Simulation summary

At the r2SCAN meta-GGA level, the (1 0 0) surface of B2 RhY (Rh termination above Y) shows a work function of 4.07 eV.

At the r2SCAN meta-GGA level, YScSi4CN6 (space group P63mc) shows an ordinary index of refraction no (E ⊥ c) of 2.395 and a refractive index nc (E ∥ c) of 2.324.

According to HSE06 hybrid DFT, LaAgSn2P4S12 (space group P1) has a computed direct gap Eg^dir of 2.77 eV and a bandgap calculated with spin–orbit coupling (SOC) of 2.66 eV.

According to r2SCAN meta-GGA, CoHfSi (space group Cmcm) has a plasma frequency of 4.15 eV, a Fermi velocity vF (rms) of 5.01 ×10⁵ m/s, a bulk resistivity × electron mean free path of 14.7 ×10⁻¹⁶ Ω m², a minimum plasma frequency of 2.61 eV, a maximum plasma frequency of 5.61 eV and a ρλ product along the best axis of 8.22 ×10⁻¹⁶ Ω m².